Within r²SCAN on a learned potential's paths, interstitial Se (Se<sub>i</sub>) diffusion in Sc<sub>2</sub>AsSe in P6<sub>3</sub>/mmc (path: the easiest) is found to have an E<sub>mig</sub> of 0.56 eV.
Interstitial Ni (Ni<sub>i</sub>) diffusion in zinc-blende indium(III) phosphide (q=0) was studied in r²SCAN, where its migration energy for three-dimensional diffusion equals 0.75 eV.
Within r²SCAN, interstitial Sb (Sb<sub>i</sub>) diffusion in rhombohedral lanthanum aluminum oxide (q=+3) is found to have a migration barrier in all three dimensions of 1.70 eV.
Within r²SCAN, interstitial Zr (Zr<sub>i</sub>) diffusion in rock-salt magnesia (q=+4) (remark: 1 of the search's elastic bands or relaxations gave no result, which could hide a lower path; r2SCAN's barrier changed by -0.43 eV from the smaller supercell to the larger, so it may not be converged in the cell's size) is found to have a migration barrier in all three dimensions of 3.97 eV.
Within RPA+ on HSE06's orbitals, interstitial B (B<sub>i</sub>) diffusion in diamond-cubic elemental silicon (q=-1) (remark: HSE06's gap at that k-point is only 0.35 eV in one structure, and the RPA is unsure at small gaps; The program warned of excitonic_instability and gap_may_close) is found to have a migration energy for three-dimensional diffusion of 0.59 eV.
F vacancy hopping in rock-salt sodium fluoride (q=+1) was studied in RPA+ on HSE06's orbitals, where its E<sub>m</sub> (shortest jump, 3.25 Å) equals 0.86 eV.
Interstitial Ge (Ge<sub>i</sub>) diffusion in monoclinic zirconium oxide (q=+4) was studied in RPA+ on r²SCAN's orbitals (remark: this method missed its lab check), where its migration barrier in the (1 0 0) plane equals 2.73 eV.
Diffusion of Hf-site In via Hf vacancies in polar orthorhombic hafnium dioxide (q=-5) was studied in r²SCAN (remark: The guest and the vacancy have formal charges of one sign, so they may repel, and be kept together only by the definition; The r2SCAN search in 96 sites also met a path whose top is at only about 2.2 eV; this method missed its lab check), where its migration barrier in the (0 1 0) plane equals 2.73 eV.
Within HSE06, interstitial Al (Al<sub>i</sub>) diffusion in zinc-blende gallium(III) antimonide (q=+1) is found to have a migration barrier in all three dimensions of 1.79 eV.
Within RPA+ on r²SCAN's orbitals, interstitial Cl (Cl<sub>i</sub>) diffusion in corundum aluminium oxide (q=+1) (remark: this method missed its lab check) is found to have a migration energy for three-dimensional diffusion of 1.76 eV.
Within r²SCAN, interstitial F (F<sub>i</sub>) diffusion in fcc metallic rhodium is found to have a migration barrier in all three dimensions of 1.04 eV.
Cl migration by the interstitial mechanism in SnO2 (rutile, charge -1) was studied in RPA+ on r²SCAN's orbitals (remark: this method missed its lab check), where its E<sub>m</sub> along [0 0 1] equals 0.17 eV.
Dy vacancy hopping in Dy<sub>2</sub>AlGe<sub>2</sub> in P4/mbm (path: the easiest) was studied in r²SCAN on a learned potential's paths, where its E<sub>mig</sub> equals 2.37 eV.
Interstitial Zr (Zr<sub>i</sub>) diffusion in zinc-blende boron nitride (q=+4) was studied in RPA+ on HSE06's orbitals (remark: In r2SCAN a form with the displaced host atom further from the guest, or the host further rearranged, lies up to 0.6 eV below the lowest compact form; this method missed its lab check), where its migration energy for three-dimensional diffusion equals 3.83 eV.
Interstitial Al (Al<sub>i</sub>) diffusion in rutile germanium oxide (q=+3) was studied in RPA+ on HSE06's orbitals (remark: this method missed its lab check), where its E<sub>m</sub> along [0 0 1] equals 0.54 eV.
N migration by the interstitial mechanism in HfZrO4 (ordered ferroelectric, charge +3) was studied in RPA+ on r²SCAN's orbitals (remark: this method missed its lab check), where its E<sub>m</sub> along [1 -1 0] equals 1.12 eV.